With r2SCAN+rVV10, we obtain for CrPSe<sub>3</sub> (space group C2/m, monoclinic) a cell volume (20 atoms) of 445.0 Å³.
Calculations on ReFeO<sub>5</sub> (space group P4/n, tetragonal) with PBE+U yield a cell volume (14 atoms) of 198.8 Å³ and a volume per atom of 14.20 Å³.